Q: What does r²SCAN shifted to the HSE06 gap + spin-orbit coupling give for trigonal Rb3Bi2Br3Cl6 [P321, #150]?
A: The long-wavelength refractive index is 1.97, the optical dielectric constant is 3.88, the refractive index at 589 nm is 2.12, the Δn(λ → ∞) is 0.030, the refractive-index anisotropy at 589 nm is 0.042 and the absorption threshold for vertical transitions at α = 1 μm⁻¹ is 2.73 eV.

Q: What does r²SCAN shifted to the HSE06 gap give for rhombohedral Li2AgScF6 [R3, #146]?
A: The long-wavelength refractive index is 1.53, the optical dielectric constant is 2.33, the refractive index at 589 nm is 1.54, the Δn(λ → ∞) is 0.006, the refractive-index anisotropy at 589 nm is 0.007 and the Abbe number (ν_d) is 69.

Q: What does r²SCAN shifted to the HSE06 gap give for cubic Ba2HfZrO6 [Fm-3m, #225]?
A: The long-wavelength refractive index is 2.03, the optical dielectric constant is 4.11, the refractive index at 589 nm is 2.07, the Abbe number (ν_d) is 39, the absorption threshold for vertical transitions at α = 1 μm⁻¹ is 5.12 eV and the computed absorption onset relative to the band gap is 0.21 eV.

Task: estimate the r²SCAN+rVV10 shifted to the HSE06 gap result for CsTl5Br6 [C2/m].
Answer: long-wavelength refractive index 2.08, optical dielectric constant 4.34, refractive index at 589 nm 2.18, Δn(λ → ∞) 0.009, refractive-index anisotropy at 589 nm 0.010 and Abbe number (ν_d) 14

Task: estimate the r²SCAN shifted to the HSE06 gap result for monoclinic RbBeAmF6 [P21/m, #11].
Answer: long-wavelength refractive index 1.47, optical dielectric constant 2.17, refractive index at 589 nm 1.48, Δn(λ → ∞) 0.011, refractive-index anisotropy at 589 nm 0.011 and Abbe number (ν_d) 100

Task: estimate the r²SCAN shifted to the HSE06 gap result for tetragonal Rb2NaSnOF5 [I4mm, #107].
Answer: long-wavelength refractive index 1.50, optical dielectric constant 2.25, refractive index at 589 nm 1.51, Δn(λ → ∞) 0.035, refractive-index anisotropy at 589 nm 0.038 and Abbe number (ν_d) 62

Task: estimate the r²SCAN shifted to the HSE06 gap result for monoclinic Sm3Si2O6Cl5 [C2/m, #12].
Answer: long-wavelength refractive index 1.73, optical dielectric constant 2.99, refractive index at 589 nm 1.75, Δn(λ → ∞) 0.048, refractive-index anisotropy at 589 nm 0.054 and Abbe number (ν_d) 45

Q: What does r²SCAN+U shifted to the HSE06 gap give for perovskite RbVF3?
A: The long-wavelength refractive index is 1.54, the optical dielectric constant is 2.38, the refractive index at 589 nm is 1.55, the Abbe number (ν_d) is 70, the absorption threshold for vertical transitions at α = 1 μm⁻¹ is 5.76 eV and the computed absorption onset relative to the band gap is 1.61 eV.

Task: estimate the r²SCAN shifted to the HSE06 gap result for InTi4Se8 [F-43m].
Answer: long-wavelength refractive index 3.42, optical dielectric constant 11.7, refractive index at 589 nm 3.71, absorption threshold for vertical transitions at α = 1 μm⁻¹ 1.27 eV, computed absorption onset relative to the band gap 0.26 eV and absorption threshold for vertical transitions at α = 10 μm⁻¹ 1.34 eV

Task: estimate the r²SCAN shifted to the HSE06 gap result for RbKHfO3 [C2/c].
Answer: long-wavelength refractive index 1.72, optical dielectric constant 2.94, refractive index at 589 nm 1.74, Δn(λ → ∞) 0.060, refractive-index anisotropy at 589 nm 0.062 and Abbe number (ν_d) 44

Task: estimate the r²SCAN+U shifted to the HSE06 gap result for rhombohedral Y3MoO6 [R-3, #148].
Answer: long-wavelength refractive index 2.03, optical dielectric constant 4.13, refractive index at 589 nm 2.08, Δn(λ → ∞) 0.007, refractive-index anisotropy at 589 nm 0.006 and Abbe number (ν_d) 29

Q: What does r²SCAN+U+rVV10 shifted to the HSE06 gap give for PbVBr4 [C2/m]?
A: The long-wavelength refractive index is 2.11, the optical dielectric constant is 4.44, the refractive index at 589 nm is 2.19, the Δn(λ → ∞) is 0.147, the refractive-index anisotropy at 589 nm is 0.169 and the Abbe number (ν_d) is 19.